Calculated properties

| formula | symmetry | case | functional | result |
|---|---|---|---|---|
| (011)-oriented monoclinic C<sub>5</sub>H<sub>6</sub>N<sub>3</sub>NaO<sub>7</sub> surface | P2<sub>1</sub>/m | a half layer of H termination above O, a half layer of H and Na | r2SCAN+rVV10 | change in distance of the outermost H atoms from the slab midplane on relaxation -0.06 angstrom |
| (001)-oriented monoclinic C<sub>13</sub>H<sub>14</sub>Cl<sub>2</sub>N<sub>2</sub>Pb surface | P2<sub>1</sub>/m | 2 H termination above 2 H and Cl | r2SCAN+rVV10 | change in distance of the outermost H atoms from the slab midplane on relaxation 0.09 angstrom |
| (100)-oriented monoclinic CaIrO<sub>4</sub> surface | P2<sub>1</sub> | O termination above O and CaIr | r2SCAN | change in distance of the outermost O atoms from the slab midplane on relaxation -0.54 angstrom |
| Na2RuO3 | C2/c | (010) surface, ending in Na3RuO4 over 2 O | r2SCAN | change in distance of the outermost Na atoms from the slab midplane on relaxation 0.09 angstrom; change in distance of the outermost Ru atoms from the slab midplane on relaxation -0.37 angstrom |
| (110)-oriented orthorhombic NNa<sub>5</sub>O<sub>4</sub>W surface | Cmc2<sub>1</sub> | a half layer of Na termination above N, O, a half layer of Na and NaWO | r2SCAN | change in distance of the outermost Na atoms from the slab midplane on relaxation -0.01 angstrom |
| (010)-oriented monoclinic Cd<sub>2</sub>HgS<sub>3</sub> surface | Cc | HgCdS<sub>2</sub> termination above Cd<sub>2</sub>S<sub>2</sub> | r2SCAN+rVV10 | change in distance of the outermost S atoms from the slab midplane on relaxation 0.16 angstrom; change in distance of the outermost Hg atoms from the slab midplane on relaxation -0.48 angstrom; change in distance of the outermost Cd atoms from the slab midplane on relaxation -0.51 angstrom |
| (0001)-oriented trigonal HSi surface | P-3m1 | H termination above Si | r2SCAN+rVV10 | change in distance of the outermost H atoms from the slab midplane on relaxation 0.00 angstrom |
| (100)-oriented tetragonal BaNiSn<sub>3</sub> surface | I4mm | BaNiSn<sub>3</sub> termination above BaNiSn<sub>3</sub> | r2SCAN | change in distance of the outermost Ba atoms from the slab midplane on relaxation 0.11 angstrom; change in distance of the outermost Ni atoms from the slab midplane on relaxation -0.33 angstrom; change in distance of the outermost Sn atoms from the slab midplane on relaxation 0.04 angstrom |
| (11-20)-oriented rhombohedral GaInSc<sub>4</sub>Zn<sub>2</sub> surface | R-3m | GaInSc4Zn2 termination above GaInSc4Zn2 | r2SCAN | change in distance of the outermost Zn atoms from the slab midplane on relaxation -0.08 angstrom; change in distance of the outermost In atoms from the slab midplane on relaxation 0.28 angstrom; change in distance of the outermost Ga atoms from the slab midplane on relaxation -0.06 angstrom |
| PrRu2P2 | I4/mmm | (001) face, terminated by a half layer of Pr, with P beneath | r2SCAN | change in distance of the outermost Pr atoms from the slab midplane on relaxation -0.39 angstrom |